| crystal | space group | method | result |
|---|---|---|---|
| Cs<sub>2</sub>PbSnI<sub>4</sub>Br<sub>2</sub> | Pmmm | PBEsol | conventional cell volume 448.1 Å³; number of formula units Z 1 |
| Li<sub>2</sub>NbSbO<sub>6</sub> | R-3 | PBE | conventional cell volume (hexagonal axes, 30 atoms) 323.7 Å³ |
| Ba6ZnHf(BO3)6 | R-3 | r2SCAN | unit cell volume (hexagonal axes, 96 atoms) 1315 Å³; volume per atom 13.70 Å³ |
| Co-Pd-Ni compound Co<sub>2</sub>Pd<sub>3</sub>Ni<sub>3</sub> | Pm | PBEsol | unit cell volume (Z = 1) 96.93 Å³ |
| Bi2ScAlO6 | P4/mmm | PET-OMAD-S (machine-learned potential) | conventional cell volume (10 atoms) 118.1 Å³; volume per atom 11.81 Å³ |
| Na3Cu2SbO6 | C2/m | r2SCAN+U | unit cell volume (24 atoms) 268.8 Å³ |
| Be<sub>2</sub>GeON<sub>2</sub> | Cmc2<sub>1</sub> | r2SCAN | unit cell volume 1022 Å³; number of atoms in the cell 120; volume per atom 8.520 Å³ |
| Li<sub>2</sub>TiTeO<sub>6</sub> | Pnn2 | r2SCAN+rVV10 | unit cell volume 206.6 Å³; number of formula units Z 2 |
| Mn-Ru-Rh-Ga compound MnRuRhGa | R3m | r2SCAN | volume of the unit cell (hexagonal axes) 161.5 Å³; number of atoms in the cell 12 |
| Tl<sub>2</sub>Pt<sub>3</sub>S<sub>4</sub> (thallium platinum sulfide) | Fmmm | r2SCAN | conventional cell volume (Z = 4) 834.1 Å³ |
| Si<sub>3</sub>O<sub>4</sub>F<sub>4</sub> | I-42d | r2SCAN | cell volume (Z = 4) 724.2 Å³ |
| rock-salt yttrium monoantimonide | Fm-3m | r2SCAN | unit cell volume (8 atoms) 239.7 Å³ |
| TiWMoAl | F-43m | LDA | unit cell volume 239.2 Å³; number of atoms in the cell 16; volume per atom 14.95 Å³ |
| Hf<sub>6</sub>MnP<sub>2</sub> (hafnium manganese phosphide) | P-62m | r2SCAN | unit cell volume (Z = 1) 163.8 Å³ |
| Sr2HfZrO6 | P4/mmm | PBE | unit-cell volume 143.6 Å³; number of formula units Z 1 |
| MgGeBi<sub>2</sub> | I-42d | HSE06 | cell volume 547.5 Å³; number of atoms in the cell 16 |
| fcc Ir | Fm-3m | SCAN | cell volume (4 atoms) 55.44 Å³; volume per atom 13.86 Å³ |
| 2H-PbI2 | P-3m1 | r2SCAN+rVV10 | volume of the unit cell (3 atoms) 127.0 Å³ |
| HfZr2S4Se2 | Cm | r2SCAN+D3(BJ) | cell volume 424.8 Å³; number of formula units Z 2 |
| Cu-In-Sn compound CuInSn | P4<sub>2</sub>/mmc | PBEsol | volume of the unit cell 126.2 Å³; number of formula units Z 2 |
| WTi3S3Se5 | Pm | PBE+D3(BJ) | unit-cell volume (Z = 1) 236.0 Å³ |
| La2YScO6 | P3m1 | PBE | volume of the unit cell 145.3 Å³; number of formula units Z 1 |
| Rb<sub>4</sub>Pb<sub>3</sub>P<sub>4</sub>S<sub>15</sub> | P1 | r2SCAN | unit-cell volume (26 atoms) 741.0 Å³ |
| Ca-La-Sn compound CaLaSn<sub>4</sub> | F-43m | r2SCAN | unit-cell volume (Z = 4) 688.3 Å³ |
| Ni-Ga compound NiGa | P6/mmm | r2SCAN | unit-cell volume 83.22 Å³; number of formula units Z 3 |
| TaSbSe<sub>5</sub> | I4mm | PBE | unit cell volume 659.0 Å³; number of formula units Z 2; volume per atom 47.07 Å³ |
| CaMg<sub>14</sub>ZnO<sub>16</sub> (calcium magnesium zinc oxide) | I4/mmm | HSE06 | unit cell volume 615.0 Å³; number of formula units Z 2 |
| SrLaNi2Ge4 | Amm2 | r2SCAN | conventional cell volume 312.2 Å³; number of atoms in the cell 16 |
| SrPd2InGe | P4/nmm | r2SCAN | cell volume (Z = 2) 213.0 Å³ |
| S<sub>2</sub>O<sub>2</sub>Cl<sub>5</sub> | R3 | r2SCAN+rVV10 | unit cell volume (hexagonal axes) 1299 Å³; number of formula units Z 6 |
| CaGa2I8 | C2/m | r2SCAN+rVV10 | unit cell volume (22 atoms) 947.8 Å³; volume per atom 43.08 Å³ |
| W<sub>3</sub>MoSe<sub>4</sub>Te<sub>4</sub> | Pm | PET-OMat-S+D3(BJ) (machine-learned potential) | unit-cell volume (12 atoms) 269.3 Å³ |